First-principles data

| formula | symmetry | case | experiment | method | harmonic phonon heat capacity at 298 K calculated with a machine-learned potential [J/(mol K)] |
|---|---|---|---|---|---|
| hexagonal MgGaSe2Br | #186 | - | - | a learned potential, harmonic, at constant volume, on a structure that the potential relaxed and DFT didn't | 117.0 |
| hexagonal Rh2BH | #194 | - | - | a learned potential, harmonic, at constant volume, on a structure that the potential relaxed and DFT didn't | 76.0 |
| orthorhombic Na3PO4 (sodium orthophosphate) | #62 | - | Na3PO4 (tetragonal, P-421c): heat capacity = 153.47 J/(mol K) (298 K) | a learned potential, harmonic, at constant volume, on a structure that the potential relaxed and DFT didn't | 144.8 |
| tetragonal Ti3NiH | #131 | element: H | - | a learned potential, harmonic, at constant volume, on a structure that the potential relaxed and DFT didn't | 94.5 |
| monoclinic NaAlF4 (sodium aluminum tetrafluoride) | #11 | - | - | a learned potential, harmonic, at constant volume, on a structure that the potential relaxed and DFT didn't | 118.2 |